First-principles data

## Ag3AsO4 [No. 15]
r2SCAN+SOC results
remark: The undoped crystal's own electrons and holes change the coefficient by 10 μV/K or more up to 10¹⁹ per cm³ at 600 K and up to 10²⁰ at 900 K, and the second set's often at heavier doping and lower temperature too. Those values, of which some even have their sign reversed, hang on the gap, and on giving electrons and holes the same relaxation time. r2SCAN usually makes a gap too narrow. HSE06 gives these bands a gap of 1.28 eV
undoped carriers of each sign (300 K): 3.5e+16 per cm³
undoped carriers of each sign (600 K): 3.5e+18 per cm³
undoped carriers of each sign (900 K): 2.1e+19 per cm³

## hexagonal Na3P
HSE06+SOC results
undoped carriers of each sign (600 K): 1.1e+15 per cm³
undoped carriers of each sign (900 K): 7.7e+16 per cm³

## CaCuAs [P63/mmc]
r2SCAN+SOC results
remark: The undoped crystal's own electrons and holes change the coefficient by 10 μV/K or more up to 10¹⁹ per cm³ at 300 K, up to 10¹⁹ at 600 K and up to 10²⁰ at 900 K, and the second set's often at heavier doping and lower temperature too. Those values hang on the gap, and on giving electrons and holes the same relaxation time. r2SCAN usually makes a gap too narrow. HSE06 gives these bands a gap of 0.48 eV
undoped carriers of each sign (300 K): 3.2e+18 per cm³
undoped carriers of each sign (600 K): 2.2e+19 per cm³
undoped carriers of each sign (900 K): 5.8e+19 per cm³

## RuAl2 [No. 139]
r2SCAN+SOC results
remark: The undoped crystal's own electrons and holes change the coefficient by 10 μV/K or more up to 10¹⁹ per cm³ at 300 K, up to 10²⁰ at 600 K and up to 10²⁰ at 900 K, and the second set's often at heavier doping and lower temperature too. Those values hang on the overlap, and on giving electrons and holes the same relaxation time. HSE06 gives these bands a gap of 0.45 eV
undoped carriers of each sign (300 K): 4.3e+19 per cm³
undoped carriers of each sign (600 K): 1e+20 per cm³
undoped carriers of each sign (900 K): 2e+20 per cm³

## YWN3 [P21/m]
r2SCAN+SOC results
undoped carriers of each sign (900 K): 3.3e+15 per cm³

## CoSbP [No. 14]
HSE06+SOC results
undoped carriers of each sign (300 K): 8.3e+16 per cm³
undoped carriers of each sign (600 K): 3.8e+18 per cm³
undoped carriers of each sign (900 K): 2e+19 per cm³

## Sr2ZnSbN [No. 11]
HSE06+SOC results
undoped carriers of each sign (600 K): 4.4e+15 per cm³
undoped carriers of each sign (900 K): 2.2e+17 per cm³

## In2Se3 [No. 164]
r2SCAN+SOC results
remark: The undoped crystal's own electrons and holes change the coefficient by 10 μV/K or more up to 10¹⁸ per cm³ at 300 K, up to 10²⁰ at 600 K and up to 10²⁰ at 900 K, and the second set's often at heavier doping and lower temperature too. Those values, of which some even have their sign reversed, hang on the gap, and on giving electrons and holes the same relaxation time. r2SCAN usually makes a gap too narrow. HSE06 gives these bands a gap of 0.60 eV
undoped carriers of each sign (300 K): 1.8e+17 per cm³
undoped carriers of each sign (600 K): 8.6e+18 per cm³
undoped carriers of each sign (900 K): 3.9e+19 per cm³

## YAgSn [No. 186]
r2SCAN+SOC results
remark: The undoped crystal's own electrons and holes change the coefficient by 10 μV/K or more up to 10²⁰ per cm³ at 300 K, up to 10²⁰ at 600 K and up to 10²¹ at 900 K, and the second set's often at heavier doping and lower temperature too. Those values, of which some even have their sign reversed, hang on the overlap, and on giving electrons and holes the same relaxation time. r2SCAN can close a real gap. HSE06 gives these bands no gap
undoped carriers of each sign (300 K): 3.6e+20 per cm³
undoped carriers of each sign (600 K): 3.9e+20 per cm³
undoped carriers of each sign (900 K): 4.5e+20 per cm³

## LuCuSn [No. 186]
r2SCAN+SOC results
remark: The undoped crystal's own electrons and holes change the coefficient by 10 μV/K or more up to 10²¹ per cm³ at 300 K, up to 10²¹ at 600 K and up to 10²¹ at 900 K, and the second set's often at heavier doping and lower temperature too. Those values, of which some even have their sign reversed, hang on the overlap, and on giving electrons and holes the same relaxation time. r2SCAN can close a real gap. HSE06 gives these bands no gap
undoped carriers of each sign (300 K): 6.2e+20 per cm³
undoped carriers of each sign (600 K): 6.4e+20 per cm³
undoped carriers of each sign (900 K): 6.9e+20 per cm³

## InTeSe3 [No. 11]
r2SCAN+SOC results
remark: The undoped crystal's own electrons and holes change the coefficient by 10 μV/K or more up to 10²¹ per cm³ at 300 K, up to 10²¹ at 600 K and up to 10²¹ at 900 K, and the second set's often at heavier doping and lower temperature too. Those values hang on the overlap, and on giving electrons and holes the same relaxation time. r2SCAN can close a real gap. HSE06 gives these bands no gap
undoped carriers of each sign (300 K): 2.4e+20 per cm³
undoped carriers of each sign (600 K): 2.7e+20 per cm³
undoped carriers of each sign (900 K): 3.3e+20 per cm³

## CuAuAl2Te4 [I-4]
r2SCAN+SOC results
undoped carriers of each sign (600 K): 1.6e+14 per cm³
undoped carriers of each sign (900 K): 1.7e+16 per cm³

## zinc-blende InSb [F-43m]
r2SCAN+SOC results
remark: The undoped crystal's own electrons and holes change the coefficient by 10 μV/K or more up to 10¹⁹ per cm³ at 300 K, up to 10¹⁹ at 600 K and up to 10¹⁹ at 900 K, and the second set's often at heavier doping and lower temperature too. Those values, of which some even have their sign reversed, hang on the gap, and on giving electrons and holes the same relaxation time. r2SCAN can close a real gap. HSE06 gives these bands a gap of 0.12 eV
undoped carriers of each sign (300 K): 3.4e+17 per cm³
undoped carriers of each sign (600 K): 1.4e+18 per cm³
undoped carriers of each sign (900 K): 3.9e+18 per cm³

## HfTi2Ni2Pd2As4 [No. 6]
r2SCAN+SOC results
remark: The undoped crystal's own electrons and holes change the coefficient by 10 μV/K or more up to 10²⁰ per cm³ at 300 K, up to 10²¹ at 600 K and up to 10²¹ at 900 K, and the second set's often at heavier doping and lower temperature too. Those values, of which some even have their sign reversed, hang on the overlap, and on giving electrons and holes the same relaxation time. r2SCAN can close a real gap. HSE06 gives these bands no gap
undoped carriers of each sign (300 K): 1.6e+20 per cm³
undoped carriers of each sign (600 K): 3.8e+20 per cm³
undoped carriers of each sign (900 K): 6.9e+20 per cm³

## ZrSe2 [No. 166]
r2SCAN+SOC results
remark: The undoped crystal's own electrons and holes change the coefficient by 10 μV/K or more up to 10¹⁹ per cm³ at 600 K and up to 10¹⁹ at 900 K, and the second set's often at heavier doping and lower temperature too. Those values, of which some even have their sign reversed, hang on the gap, and on giving electrons and holes the same relaxation time. r2SCAN usually makes a gap too narrow. HSE06 gives these bands a gap of 0.71 eV
undoped carriers of each sign (300 K): 6.1e+15 per cm³
undoped carriers of each sign (600 K): 1.2e+18 per cm³
undoped carriers of each sign (900 K): 1e+19 per cm³

## ScSe2 [No. 12]
r2SCAN+SOC results
remark: The undoped crystal's own electrons and holes change the coefficient by 10 μV/K or more up to 10¹⁸ per cm³ at 900 K, and the second set's often at heavier doping and lower temperature too. Those values hang on the gap, and on giving electrons and holes the same relaxation time. r2SCAN usually makes a gap too narrow. HSE06 gives these bands a gap of 1.90 eV
undoped carriers of each sign (900 K): 7.5e+16 per cm³

## GaAlP2 [No. 115]
r2SCAN+SOC results
undoped carriers of each sign (900 K): 1.2e+15 per cm³

## AgAsSe2 [No. 166]
r2SCAN+SOC results
remark: The undoped crystal's own electrons and holes change the coefficient by 10 μV/K or more up to 10¹⁹ per cm³ at 300 K, up to 10²⁰ at 600 K and up to 10²⁰ at 900 K, and the second set's often at heavier doping and lower temperature too. Those values, of which some even have their sign reversed, hang on the gap, and on giving electrons and holes the same relaxation time. r2SCAN usually makes a gap too narrow. HSE06 gives these bands a gap of 0.36 eV
undoped carriers of each sign (300 K): 3.4e+18 per cm³
undoped carriers of each sign (600 K): 3.5e+19 per cm³
undoped carriers of each sign (900 K): 1e+20 per cm³

## NdPdAs [No. 194]
HSE results
undoped carriers of each sign (300 K): 4.7e+20 per cm³
undoped carriers of each sign (600 K): 5.2e+20 per cm³
undoped carriers of each sign (900 K): 6e+20 per cm³

## CaPtSi [No. 198]
r2SCAN+SOC results
remark: The undoped crystal's own electrons and holes change the coefficient by 10 μV/K or more up to 10²¹ per cm³ at 300 K, up to 10²¹ at 600 K and up to 10²¹ at 900 K, and the second set's often at heavier doping and lower temperature too. Those values hang on the overlap, and on giving electrons and holes the same relaxation time. HSE06 gives these bands no gap
undoped carriers of each sign (300 K): 1.3e+21 per cm³
undoped carriers of each sign (600 K): 1.4e+21 per cm³
undoped carriers of each sign (900 K): 1.4e+21 per cm³

## ScRh3C [No. 221]
HSE06+SOC results
undoped carriers of each sign (300 K): 5.9e+19 per cm³
undoped carriers of each sign (600 K): 9.5e+19 per cm³
undoped carriers of each sign (900 K): 1.8e+20 per cm³

## Zn4InAs3 [No. 166]
r2SCAN+SOC results
remark: The undoped crystal's own electrons and holes change the coefficient by 10 μV/K or more up to 10²¹ per cm³ at 300 K, up to 10²¹ at 600 K and up to 10²¹ at 900 K, and the second set's often at heavier doping and lower temperature too. Those values, of which some even have their sign reversed, hang on the overlap, and on giving electrons and holes the same relaxation time. r2SCAN can close a real gap. HSE06 gives these bands no gap
undoped carriers of each sign (300 K): 6.5e+20 per cm³
undoped carriers of each sign (600 K): 6.7e+20 per cm³
undoped carriers of each sign (900 K): 7.1e+20 per cm³

## AuCdSb [No. 216]
HSE06+SOC results
undoped carriers of each sign (300 K): 1.9e+21 per cm³
undoped carriers of each sign (600 K): 1.9e+21 per cm³
undoped carriers of each sign (900 K): 2e+21 per cm³

## half-Heusler HfIrSb [No. 216]
r2SCAN+SOC results
undoped carriers of each sign (600 K): 3.3e+14 per cm³
undoped carriers of each sign (900 K): 3.4e+16 per cm³